formula	symmetry	method	result
SnGeTe2	Cm	MACE-MPA-0 (machine-learned potential)	unit cell volume (8 atoms) 246.9 Å³
orthorhombic perovskite terbium scandate	-	revPBE	unit cell volume (20 atoms) 256.6 Å³
AlCoGaPd	P4mm, no. 99	DFT (PBE)	unit cell volume 53.38 Å³; number of atoms in the cell 4; volume per atom 13.34 Å³
Cu₇S₈Sn₂	Amm2, no. 38	DFT (r2SCAN)	unit cell volume (Z = 2) 635.1 Å³; volume per atom 18.68 Å³